First-principles data

compound & symmetry & theory & remark & result \\
\hline
ferberite (iron tungstate) & - & BLYP & other calculations of this phase find no net moment & magnetic moment 4.00 μB/formula unit \\
orthorhombic FeCoNi$_{14}$ intermetallic & Amm2 & r2SCAN+rVV10 & another spin order may be lower & total spin moment 15.21 μB/formula unit \\
ScNiPd4H4 & Cmmm & r²SCAN & - & total spin moment per formula unit 0.00 μB \\
orthorhombic Ge$_3$O$_8$Ru & Immm & LDA & another spin order may be lower & total magnetic moment per formula unit 1.46 μB \\
orthorhombic Cu$_7$Ag intermetallic & Pmmm & r²SCAN & - & total spin moment 0.00 μB per formula unit \\
cubic lutetium zirconium carbide (Lu$_6$Zr$_{26}$C$_{31}$) & Pm$\bar{3}$m & r²SCAN & - & net magnetic moment per f.u. 0.89 μ_B \\
rhombohedral iron(III) oxide & R$\bar{3}$ & r2SCAN+U & - & magnetic moment per formula unit 5.0 μB \\
cubic strontium gallium silicide (SrGa$_3$Si$_3$) & Pm$\bar{3}$n & r²SCAN & - & net magnetic moment 0.00 μB per formula unit \\
hexagonal Lu$_5$NiPb$_3$ intermetallic & P6$_3$/mcm & PBE & - & magnetic moment 0.00 μB/formula unit \\
rhombohedral radium bismuth oxide (Ra$_3$Bi$_2$O$_8$) & R$\bar{3}$m & r²SCAN & - & magnetic moment 0.00 μB/formula unit \\
trigonal lead manganese iodide (Pb$_2$MnI$_6$) & P$\bar{3}$1m & r2SCAN+U+rVV10 & - & magnetic moment 0.00 μB per formula unit \\
LiInSb4 & F222 & r2SCAN+rVV10 & - & magnetic moment 0.00 μB per formula unit \\
Ag2S & Cmcm & HSEsol & - & net magnetic moment per f.u. 0.00 μ_B \\
triclinic manganese technetium oxide (MnTcO$_4$) & P$\bar{1}$ & r2SCAN+U & - & net moment per formula unit 0.00 μB \\
monoclinic strontium platinum selenide (SrPtSe$_2$) & P2$_1$/m & r²SCAN & - & net magnetic moment 0.00 μB/formula unit \\
monoclinic rubidium lead neptunium bromide (RbPb$_2$NpBr$_8$) & P2/m & r2SCAN+U & - & net magnetic moment per f.u. 4.00 μ_B \\